Simulation summary

Crystal & Space group & Case & Method & Result \\
\hline
monoclinic NiMnSnSe$_{3}$ & P2$_{1}$/m & - & r2SCAN+rVV10 & energy above the ground-state hull 98 meV/atom; cohesion energy 3.82 eV atom⁻¹; electronic density of states at the Fermi level N(E$_{F}$) 0.35 per eV per atom; bare Sommerfeld coefficient 4.98 mJ/(mol K²); calculated density 5.94 g/cc; DFT+SOC formation energy -0.488 eV atom⁻¹ \\
tetragonal Fe$_{2}$NiZnC & P4/mmm & at the lattice parameters of Fe$_{2}$NiZnN & PBEsol+DMFT & electronic heat capacity coefficient 61.30 mJ/(mol K²) \\
hexagonal Hf$_{3}$Ir$_{2}$In$_{3}$ & P-62m & - & r2SCAN+DMFT at 600 K with a fixed double counting & proportion of states on the magnetic ions at the poorer edge of the DMFT band gap, defined as 0 if the gap is absent or set by a broad band 0.00 %; electronic heat capacity coefficient by DMFT 6.4 mJ/(mol K²) \\
tetragonal VNi & P4/mmm & -1% [001] uniaxial strain & PBEsol+DMFT & electronic heat capacity coefficient 6.668 mJ/(mol K²) \\